With HSE06 hybrid DFT, we obtain for cubic Ag5 Sr1 (space group No. 216) a unit cell volume (24 atoms) of 517.4 Å³ and a volume per atom of 21.56 Å³.

With HSE06 hybrid DFT, we obtain for rhombohedral B4 In1 N1 Sb4 (space group No. 160) a conventional cell volume (hexagonal axes) of 527.1 Å³ and a number of formula units Z of 3.